First-principles data

## amorphous C61Si26N13 at 2.732 g/cm³
r2SCAN+rVV10 results
remark: a learned potential made the glass; this method failed its lab check; its conductivities tend to be low
κ at 300 K in the Allen-Feldman model: 1.36 W/(m K)
300 K thermal diffusivity: 0.677 mm²/s

## glassy Ta0.55Si0.45O2.275
r2SCAN+rVV10 results
remark: a learned potential made the glass; this method failed its lab check; its conductivities tend to be low
κ at 300 K in the Allen-Feldman model: 0.620 W/(m K)
300 K thermal diffusivity: 0.319 mm²/s

## glassy Si0.74Al0.26O1.87
r2SCAN+rVV10 results
remark: a learned potential made the glass; the cells have voids; this method failed its lab check; its conductivities tend to be low
κ at 300 K in the Allen-Feldman model: 0.902 W/(m K)
300 K thermal diffusivity: 0.518 mm²/s

## glassy N-H-Si-C (26 at.% H, 23 at.% Si and 20 at.% C, balance N, mass density 2.621 g cm⁻³)
r2SCAN+rVV10 results
remark: a learned potential made the glass; this method failed its lab check; its conductivities tend to be low
κ at 300 K in the Allen-Feldman model: 1.18 W/(m K)
300 K thermal diffusivity: 0.558 mm²/s

## amorphous Al74Si18Ba8 oxynitride with 34% N
r2SCAN+rVV10 results
remark: a learned potential made the glass; this method failed its lab check; its conductivities tend to be low
κ at 300 K in the Allen-Feldman model: 1.13 W/(m K)
300 K thermal diffusivity: 0.523 mm²/s

## amorphous Hf42Al25La21Zr12 oxide
r2SCAN+rVV10 results
remark: a learned potential made the glass; this method failed its lab check; its conductivities tend to be low
κ at 300 K in the Allen-Feldman model: 0.802 W/(m K)
300 K thermal diffusivity: 0.335 mm²/s

## glassy Ge0.27Sb0.37Te0.36
r2SCAN+rVV10 results
remark: a learned potential made the glass; this method failed its lab check; its conductivities tend to be low
κ at 300 K in the Allen-Feldman model: 0.159 W/(m K)
300 K thermal diffusivity: 0.125 mm²/s

## glassy Si–B (91 at.% Si and 9 at.% B, mass density 2.336 g cm⁻³)
r2SCAN+rVV10 results
remark: a learned potential made the glass; this method failed its lab check; its conductivities tend to be low
κ at 300 K in the Allen-Feldman model: 0.798 W/(m K)
300 K thermal diffusivity: 0.457 mm²/s

## glassy Zn0.73Hf0.2Ga0.07O1.235
r2SCAN+rVV10 results
remark: a learned potential made the glass; this method failed its lab check; its conductivities tend to be low
κ at 300 K in the Allen-Feldman model: 0.719 W/(m K)
300 K thermal diffusivity: 0.276 mm²/s

## amorphous Al30Si30Mg26P14 oxide
r2SCAN+rVV10 results
remark: a learned potential made the glass; this method failed its lab check; its conductivities tend to be low
κ at 300 K in the Allen-Feldman model: 0.998 W/(m K)
300 K thermal diffusivity: 0.463 mm²/s

## glassy SiZrOxNy (Si:Zr = 90:10, O:N = 58:42)
r2SCAN+rVV10 results
remark: a learned potential made the glass; this method failed its lab check; its conductivities tend to be low
κ at 300 K in the Allen-Feldman model: 1.01 W/(m K)
300 K thermal diffusivity: 0.514 mm²/s

## amorphous Hf67Mg33 oxynitride with 13% N
r2SCAN+rVV10 results
remark: a learned potential made the glass; this method failed its lab check; its conductivities tend to be low
κ at 300 K in the Allen-Feldman model: 0.821 W/(m K)
300 K thermal diffusivity: 0.319 mm²/s

## glassy In0.64Si0.2Zn0.16O1.52
r2SCAN+rVV10 results
remark: a learned potential made the glass; this method failed its lab check; its conductivities tend to be low
κ at 300 K in the Allen-Feldman model: 0.687 W/(m K)
300 K thermal diffusivity: 0.283 mm²/s

## glassy Si0.68Nb0.27La0.05O2.11
r2SCAN+rVV10 results
remark: a learned potential made the glass; the cells have voids; this method failed its lab check; its conductivities tend to be low
κ at 300 K in the Allen-Feldman model: 0.666 W/(m K)
300 K thermal diffusivity: 0.393 mm²/s

## glassy Si0.39Bi0.33Pb0.28O1.555
r2SCAN+rVV10 results
remark: a learned potential made the glass; this method failed its lab check; its conductivities tend to be low
κ at 300 K in the Allen-Feldman model: 0.411 W/(m K)
300 K thermal diffusivity: 0.220 mm²/s

## glassy Ge0.35Sb0.08Se0.57
r2SCAN+rVV10 results
remark: a learned potential made the glass; this method failed its lab check; its conductivities tend to be low
κ at 300 K in the Allen-Feldman model: 0.169 W/(m K)
300 K thermal diffusivity: 0.123 mm²/s

## amorphous Ge19Te47Se34
r2SCAN+rVV10 results
remark: a learned potential made the glass; this method failed its lab check; its conductivities tend to be low
κ at 300 K in the Allen-Feldman model: 0.131 W/(m K)
300 K thermal diffusivity: 0.109 mm²/s

## glassy In0.18As0.44S0.38
r2SCAN+rVV10 results
remark: a learned potential made the glass; this method failed its lab check; its conductivities tend to be low
κ at 300 K in the Allen-Feldman model: 0.217 W/(m K)
300 K thermal diffusivity: 0.141 mm²/s

## amorphous Si oxynitride with 66% N
r2SCAN+rVV10 results
remark: a learned potential made the glass; this method failed its lab check; its conductivities tend to be low
κ at 300 K in the Allen-Feldman model: 1.29 W/(m K)
300 K thermal diffusivity: 0.638 mm²/s

## glassy Al0.57Si0.36Ca0.07O1.645
r2SCAN+rVV10 results
remark: a learned potential made the glass; this method failed its lab check; its conductivities tend to be low
κ at 300 K in the Allen-Feldman model: 1.05 W/(m K)
300 K thermal diffusivity: 0.510 mm²/s

## glassy HfScOxNy (Hf:Sc = 52:48, O:N = 71:29)
r2SCAN+rVV10 results
remark: a learned potential made the glass; this method failed its lab check; its conductivities tend to be low
κ at 300 K in the Allen-Feldman model: 0.851 W/(m K)
300 K thermal diffusivity: 0.342 mm²/s

## amorphous Al92Hf8 oxynitride with 50% N
r2SCAN+rVV10 results
remark: a learned potential made the glass; this method failed its lab check; its conductivities tend to be low
κ at 300 K in the Allen-Feldman model: 1.30 W/(m K)
300 K thermal diffusivity: 0.553 mm²/s

## glassy Ge0.24As0.39Se0.37
r2SCAN+rVV10 results
remark: a learned potential made the glass; this method failed its lab check; its conductivities tend to be low
κ at 300 K in the Allen-Feldman model: 0.168 W/(m K)
300 K thermal diffusivity: 0.117 mm²/s

## Si$_{0.83}$La$_{0.17}$O$_x$ glass
r2SCAN+rVV10 results
remark: a learned potential made the glass; this method failed its lab check; its conductivities tend to be low
κ at 300 K in the Allen-Feldman model: 0.759 W/(m K)
300 K thermal diffusivity: 0.430 mm²/s

## glassy Te0.79Se0.21
r2SCAN+rVV10 results
remark: a learned potential made the glass; this method failed its lab check; its conductivities tend to be low
κ at 300 K in the Allen-Feldman model: 0.149 W/(m K)
300 K thermal diffusivity: 0.128 mm²/s

## amorphous Ga65In27Zn8 oxide
r2SCAN+rVV10 results
remark: a learned potential made the glass; this method failed its lab check; its conductivities tend to be low
κ at 300 K in the Allen-Feldman model: 0.839 W/(m K)
300 K thermal diffusivity: 0.324 mm²/s

## glassy Si0.54Al0.28Ge0.18O1.86
r2SCAN+rVV10 results
remark: a learned potential made the glass; this method failed its lab check; its conductivities tend to be low
κ at 300 K in the Allen-Feldman model: 0.832 W/(m K)
300 K thermal diffusivity: 0.454 mm²/s

## glassy Si0.81La0.19O1.905
r2SCAN+rVV10 results
remark: a learned potential made the glass; this method failed its lab check; its conductivities tend to be low
κ at 300 K in the Allen-Feldman model: 0.716 W/(m K)
300 K thermal diffusivity: 0.397 mm²/s

## amorphous Pb50Te50 oxide
r2SCAN+rVV10 results
remark: a learned potential made the glass; this method failed its lab check; its conductivities tend to be low
κ at 300 K in the Allen-Feldman model: 0.364 W/(m K)
300 K thermal diffusivity: 0.193 mm²/s

## amorphous As22Te78
r2SCAN+rVV10 results
remark: a learned potential made the glass; this method failed its lab check; its conductivities tend to be low
κ at 300 K in the Allen-Feldman model: 0.130 W/(m K)
300 K thermal diffusivity: 0.112 mm²/s

## glassy Ge0.31Sb0.34Te0.35
r2SCAN+rVV10 results
remark: a learned potential made the glass; this method failed its lab check; its conductivities tend to be low
κ at 300 K in the Allen-Feldman model: 0.163 W/(m K)
300 K thermal diffusivity: 0.127 mm²/s

## glassy Si–B–C (52 at.% Si, 42 at.% B and 6 at.% C, mass density 2.485 g cm⁻³)
r2SCAN+rVV10 results
remark: a learned potential made the glass; this method failed its lab check; its conductivities tend to be low
κ at 300 K in the Allen-Feldman model: 0.812 W/(m K)
300 K thermal diffusivity: 0.388 mm²/s